r2SCAN predicts that La2SiC (I-42d) has a unit-cell volume of 762.9 Å³ and a number of atoms in the cell of 32. PBEsol predicts that InNbO4 (F-43m) has a cell volume (24 atoms) of 704.2 Å³. r2SCAN gives RbBaTa2S6 (P-3m1) a unit cell volume (Z = 2) of 495.2 Å³. r2SCAN gives Ti₄GaCN₂ (#194) a volume of the conventional unit cell of 181.8 Å³, a number of atoms in the cell of 16 and a volume per atom of 11.36 Å³. PBE predicts that Na (Im-3m) has a volume of the unit cell of 72.52 Å³, a number of atoms in the cell of 2 and a volume per atom of 36.26 Å³. MS-B86bl predicts that CrNi₄ (#87) has a cell volume of 104.6 Å³ and a number of atoms in the cell of 10. PBEsol gives L10 platinum manganese a unit-cell volume (Z = 1) of 27.91 Å³. r2SCAN gives lanthanum monogermanide (#62) a conventional cell volume of 215.5 Å³, a number of formula units Z of 4 and a volume per atom of 26.94 Å³. SCAN predicts that La₄Ga₂SbP (#38) has a conventional cell volume of 489.0 Å³ and a number of formula units Z of 2. rev-vdW-DF2 gives Sr2FeO3Br (P4/nmm) a conventional cell volume of 234.3 Å³ and a number of atoms in the cell of 14. PBEsol predicts that Be₇SiN₆ (#31) has a volume of the unit cell of 202.2 Å³, a number of atoms in the cell of 28 and a volume per atom of 7.220 Å³. r2SCAN predicts that Sc₄N₃H (#166) has a cell volume V (hexagonal axes, Z = 3) of 276.7 Å³. r2SCAN gives wurtzite CdTe (P63mc) a volume of the unit cell (Z = 2) of 139.9 Å³ and a volume per atom of 34.98 Å³. r2SCAN predicts that ZrSi₃C₄ (#156) has a unit cell volume (Z = 1) of 93.94 Å³. r2SCAN gives InGa4N2As3 (R3m) a conventional cell volume (hexagonal axes, 30 atoms) of 568.0 Å³. r2SCAN gives Ti₃ZnAl₂ (#123) a cell volume V (Z = 1) of 95.34 Å³ and a volume per atom of 15.89 Å³.